First-principles data

1. N$_{2}$Ni$_{3}$ (space group R$\bar{3}$c, rhombohedral): HSE06 (remark: doubtful: it relaxed to a cell whose proportions differ from the given one's by over 8%) average volume per atom 9.4 Å3/atom
2. AlIn$_{2}$Zr$_{3}$ (space group P4/mmm, tetragonal): PBEsol average volume per atom 20.4 Å3/atom
3. AlEu$_{2}$Zn$_{7}$ (space group P$\bar{4}$m2, tetragonal), uniaxially strained by +2% along [110]: r²SCAN average volume per atom 19.3 Å3/atom
4. CoFeIr$_{2}$ (space group Pmmn, orthorhombic): r²SCAN (remark: doubtful) average volume per atom 12.9 Å3/atom
5. B$_{2}$ScW (space group Amm2, orthorhombic): r²SCAN+D3(BJ) average volume per atom 11.2 Å3/atom
6. As$_{4}$Nb$_{3}$Se$_{4}$Ta (space group C2, monoclinic): PBEsol average volume per atom 18.4 Å3/atom
7. CuTe$_{5}$ (space group Cmmm, orthorhombic): PBEsol average volume per atom 28.4 Å3/atom
8. InAl5AsSb5 (space group P3m1): HSE06 average volume per atom 29.2 Å3/atom